Computed values

optB86b-vdW predicts that CaLi<sub>6</sub>Te<sub>4</sub> (P4<sub>2</sub>/nmc) has a unit cell volume of 593.1 Å³ and a number of formula units Z of 2.

PET-MAD-S 1.6 (machine-learned potential) predicts that Cs2Ga2Br3F3 (R3m) has a unit cell volume (hexagonal axes) of 835.9 Å³ and a number of atoms in the cell of 30.

r2SCAN meta-GGA predicts that AlGa<sub>2</sub>InAs<sub>4</sub> (Pmm2) has a unit cell volume (8 atoms) of 193.0 Å³.

r2SCAN meta-GGA predicts that lithium perrhenate (F-43m) has a unit cell volume (Z = 4) of 601.0 Å³.

r2SCAN meta-GGA predicts that HfNpSr<sub>2</sub>S<sub>6</sub> (P2<sub>1</sub>/c) has a unit cell volume (Z = 2) of 497.0 Å³.

PET-MAD-S 1.6+D3(BJ) (machine-learned potential) predicts that cubic ruthenium tetroxide has a unit cell volume of 607.7 Å³ and a number of formula units Z of 8.

r2SCAN meta-GGA gives Y2WO6 (P42/mnm) a unit cell volume of 243.5 Å³ and a number of formula units Z of 2.

PET-OMAD-S (machine-learned potential) predicts that KLiTlP (R3m) has a unit cell volume (hexagonal axes, Z = 3) of 310.5 Å³ and a volume per atom of 25.87 Å³.

r2SCAN meta-GGA predicts that BiMoBaO<sub>6</sub> (P312) has a unit cell volume (Z = 1) of 150.0 Å³ and a volume per atom of 16.67 Å³.

r2SCAN meta-GGA gives CaZr4Pd5 (P4/mmm) a unit cell volume of 195.1 Å³ and a number of atoms in the cell of 10.

r2SCAN meta-GGA predicts that Zr3PS4 (R-3m) has a unit cell volume (hexagonal axes, 48 atoms) of 1087 Å³.

r²SCAN+D4 predicts that niobium dioxide chloride (P4/nmm) has a unit cell volume (8 atoms) of 156.9 Å³.

r2SCAN meta-GGA gives BiGaIn<sub>4</sub> (Immm) a unit cell volume of 656.9 Å³, a number of atoms in the cell of 24 and a volume per atom of 27.37 Å³.

r2SCAN meta-GGA gives InPt<sub>5</sub>Sc<sub>6</sub> (Cmmm) a unit cell volume of 442.1 Å³ and a number of atoms in the cell of 24.

GGA-PBEsol gives NbTi<sub>2</sub>Hf<sub>2</sub>C<sub>3</sub>N<sub>2</sub> (Imm2) a unit cell volume (Z = 2) of 216.5 Å³.

r2SCAN meta-GGA gives vanadium (Im-3m) a unit cell volume of 26.63 Å³ and a number of atoms in the cell of 2.